DFT results

crystal  space group  method  calculated energy difference ΔE (absorption onset minus band gap) [eV]  photon energy at which the direct absorption coefficient reaches 10 μm⁻¹ [eV]  coefficient of direct absorption for 589 nm light [per μm]  ideal solar conversion efficiency of a 0.5 micron thick PV cell without phonon-assisted absorption [%]
Pb₂O₃ (lead sesquioxide)  Pmn2₁  r2SCAN shifted to the HSE06 gap  0.47  2.17  6.7  19.2